First-principles data

formula & symmetry & functional & bulk modulus [GPa] \\
\hline
TiNbGa$_{6}$ & P4/mmm & r2SCAN & 125 \\
Nb$_{10}$FeCo & I4/mmm & PET-OMat-S (machine-learned potential) & 180 \\